{"compound": "cubic double perovskite barium zinc tungstate", "method": "HSE06", "unit cell volume (Z = 4) [Å³]": 535.5}
{"compound": "FeCoB", "space_group": "Fmmm", "method": "PBEsol", "unit cell volume [Å³]": 205.1, "number of atoms in the cell": 24}
{"compound": "Li2CaMgAl2N4", "space_group": "P21/c", "method": "r²SCAN", "volume of the conventional unit cell [Å³]": 444.0, "number of atoms in the cell": 40, "volume per atom [Å³]": 11.10}
{"compound": "SnPt₃Te₈", "space_group": "C2/m", "method": "r2SCAN+D3(BJ)", "volume of the conventional unit cell [Å³]": 631.3, "number of atoms in the cell": 24}